Simulation summary

SnGe4C (Cm) was studied in PET-OMAD-S (machine-learned potential), where its unit cell volume (Z = 2) equals 241.2 Å³ and its volume per atom equals 20.10 Å³. Mn2As2O7 (C2/c) was studied in r2SCAN meta-GGA, where its cell volume V equals 554.4 Å³, its number of atoms in the cell equals 44 and its volume per atom equals 12.60 Å³. Li2LaInTe4 (I-42m) was studied in r2SCAN+rVV10, where its conventional cell volume (16 atoms) equals 475.0 Å³ and its volume per atom equals 29.69 Å³. Within r2SCAN meta-GGA, LaMgNi (P-62m) is found to have a volume of the unit cell of 199.8 Å³ and a number of atoms in the cell of 9. Cu2ZnCl4 (I-42m) was studied in MACE-MPA-0+D3(BJ) (machine-learned potential), where its volume of the unit cell (Z = 2) equals 288.4 Å³. HfMo5Ge2 (P-4m2) was studied in optB88-vdW, where its unit-cell volume (Z = 1) equals 127.9 Å³. Within r2SCAN meta-GGA, K2BeSnSb2 (R3m) is found to have a volume of the unit cell (hexagonal axes, Z = 3) of 577.3 Å³. matlockite-type PbFBr was studied in DFT (PBE), where its unit cell volume (Z = 2) equals 143.9 Å³ and its volume per atom equals 23.98 Å³. Within MACE-MPA-0 (machine-learned potential), RhCu2In (I-4m2) is found to have a cell volume V (8 atoms) of 118.2 Å³ and a volume per atom of 14.78 Å³. Li2ZnGe (F-43m) was studied in PBE0, where its conventional cell volume (Z = 4) equals 228.6 Å³. Within r2SCAN meta-GGA, Co2Ni3P3 (I4/mmm) is found to have a unit cell volume (Z = 4) of 396.5 Å³. Zr3Zn2Sn (P4/mmm) was studied in PET-OMAD-S (machine-learned potential), where its unit-cell volume (6 atoms) equals 113.9 Å³ and its volume per atom equals 18.98 Å³. MoV2C (Cmcm) was studied in PET-OMat-S (machine-learned potential), where its volume of the unit cell equals 182.7 Å³ and its number of formula units Z equals 4. Li2TiF6 (P42/mnm) was studied in r2SCAN meta-GGA, where its conventional cell volume equals 189.7 Å³, its number of formula units Z equals 2 and its volume per atom equals 10.54 Å³. Within DFT (PBEsol), TaNb2Si6 (C222) is found to have a unit cell volume (18 atoms) of 258.4 Å³. HfWO4 (P21) was studied in PET-MAD-S 1.6+D3(BJ) (machine-learned potential), where its unit cell volume (12 atoms) equals 129.1 Å³. Ti6Tl2O (Fm-3m) was studied in SCAN, where its volume of the unit cell equals 576.3 Å³, its number of atoms in the cell equals 36 and its volume per atom equals 16.01 Å³. HfWAl (P-6m2) was studied in PW91, where its volume of the unit cell equals 53.71 Å³, its number of atoms in the cell equals 3 and its volume per atom equals 17.90 Å³. Within SevenNet-l3i5 (machine-learned potential), CdHfN2 (P3m1) is found to have a unit cell volume of 55.17 Å³, a number of formula units Z of 1 and a volume per atom of 13.79 Å³. Within DFT (PBEsol), RuVO4 (P21/c) is found to have a unit cell volume of 109.0 Å³ and a number of atoms in the cell of 12. Within MACE-MPA-0 (machine-learned potential), KRb4CuO2Se (P4/mmm) is found to have a volume of the unit cell (9 atoms) of 280.8 Å³. Li2ErCuBr6 (C2) was studied in HSEsol, where its unit cell volume (Z = 2) equals 522.6 Å³ and its volume per atom equals 26.13 Å³. BaIr4B4 (P42/n) was studied in r2SCAN meta-GGA, where its unit-cell volume (Z = 2) equals 241.9 Å³ and its volume per atom equals 13.44 Å³. PbZn2SeTe2 (Cm) was studied in DFT (PBEsol), where its cell volume V equals 365.3 Å³ and its number of formula units Z equals 2. Sr2RhIr3Sb4 (P-4m2) was studied in r2SCAN meta-GGA, where its cell volume V (10 atoms) equals 221.6 Å³. Hf4Pt4AlInSb2 (I-4) was studied in r2SCAN meta-GGA, where its volume of the unit cell equals 500.0 Å³, its number of formula units Z equals 2 and its volume per atom equals 20.83 Å³. Within HSE06 hybrid DFT, ordered Mg0.5Zn0.5InF3 (Fm-3m) is found to have a volume of the unit cell of 562.1 Å³ and a number of atoms in the cell of 40. Al3InAs4 (P-43m) was studied in GFN1-xTB (tight binding), where its unit cell volume equals 181.0 Å³ and its number of formula units Z equals 1. Within DFT (PBEsol), zinc-blende InP (F-43m) is found to have a volume of the conventional unit cell (8 atoms) of 202.6 Å³. Within DFT (PBE), WSe3 (P4/nmm) is found to have a conventional cell volume (Z = 2) of 306.0 Å³. SrCdOS (P63mc) was studied in r2SCAN meta-GGA, where its unit cell volume (Z = 2) equals 172.8 Å³ and its volume per atom equals 21.60 Å³. Within vdW-DF3-opt2, Cu2CoSnS4 (I-42m) is found to have a cell volume of 307.2 Å³ and a number of atoms in the cell of 16.